Simulation summary

Compound & Space group & Theory & Distance to the convex hull [meV per atom] & Cohesive energy [eV per atom] & Volumetric mass density [g/cc] \\
\hline
CuMgF5 & P21/c & r2SCAN & 61 & 3.96 & 3.81 \\